DFT results

tetragonal Re2IrNi3Ga2 (P-4m2) was studied in PBEsol+DMFT, where its electronic heat capacity coefficient γ equals 16.968 mJ/(mol K²).

orthorhombic Mg3Zr2Ga3 (Pmmm) was studied in DFT (r2SCAN), where its energy above hull equals 24 meV/atom, its cohesive energy equals 3.53 eV/atom, its states at Fermi level equals 0.34 per eV per atom, its unenhanced Sommerfeld coefficient equals 6.32 mJ/(mol K²) and its density equals 5.18 g/cm³.